First-principles data

1. AuCu$_{6}$Pt [P4/mmm]: r2SCAN meta-GGA ΔH$_{f}$ -0.11 eV/atom
2. Dy$_{2}$Sr$_{2}$O$_{5}$–GaN interface: r2SCAN with hybrid band edges (remark: a learned potential made the glass; this method failed a lab check: barrier for electrons; 4f levels left out) conduction-edge offset (insulator minus the semiconductor) 1.141 eV
3. GaGeMg$_{2}$Rh$_{4}$ [P4/mmm]: r2SCAN meta-GGA ratio of absorption cross-section to particle volume for a small sphere suspended in water at wavelengths of 400 to 700 nm 17 μm²/μm³, ratio of absorption cross-section to particle volume for a small sphere suspended in water at wavelengths of 700 to 1350 nm 5.8 μm²/μm³
4. PSnZr$_{3}$ [Cmcm]: r2SCAN meta-GGA optical reflectivity R at 450 nm 44 %, optical reflectivity R at 550 nm 47 %, optical reflectivity R at 633 nm 51 %, optical reflectivity R at 650 nm 51 %
5. F$_{6}$O$_{2}$Rh [P$\bar{1}$]: r2SCAN+rVV10 (remark: metallic, and in good metals electrons carry most of the heat) bulk/shear modulus ratio 1.80, v$_{l}$ 2.79 km/s, v$_{t}$ 1.58 km/s, average acoustic velocity 1.75 km/s, θ$_{D}$ 220 K, minimum lattice thermal conductivity 0.59 W/(m K)
6. AuSb$_{2}$ [P$\bar{3}$m1]: r2SCAN+rVV10 ε″ (interband, 3 eV) 5.5, ε″ (interband, 5 eV) 2.3
7. Gd3SbO7 [Cmcm], at 300 K: r2SCAN meta-GGA median free path of the heat carriers 9.6 nm, median group speed of heat-conducting phonon modes 3.0 km/s, median relaxation time τ of the heat carriers 3.2 ps
8. Al$_{2}$MgN$_{4}$Si [I$\bar{4}$2m], aluminum-on-silicon antisite, in the growth that favours it most: r2SCAN with HSE06 band edges (remark: further charges may be stable) defect formation enthalpy with the Fermi energy at midgap 0.99 eV
9. CaLa$_{2}$Ni$_{2}$ [Cmmm]: r2SCAN meta-GGA K$_{0}$ 37 GPa
10. Ca3RhZn2 [Pnma]: r2SCAN meta-GGA N_3d(E$_{F}$) of Ca in states/(eV·Ca atom) 0.43, N_4d(E$_{F}$) of Rh in states/(eV·Rh atom) 0.31, N_3d(E$_{F}$) of Zn in states/(eV·Zn atom) 0.006
11. Ba$_{2}$In$_{3}$Pt [Cm]: r2SCAN meta-GGA net spin moment 0.00 Bohr magnetons per atom
12. AsSbSc$_{2}$Zr$_{2}$ [I4mm]: r2SCAN meta-GGA plasma frequency 3.40 eV, RMS Fermi velocity 3.11 ×10⁵ m/s, ρλ 14.9 ×10⁻¹⁶ Ω m², lowest plasma frequency ω$_{p}$ 2.38 eV, maximum plasma frequency 3.81 eV, ρλ along the most favorable axis 11.8 ×10⁻¹⁶ Ω m²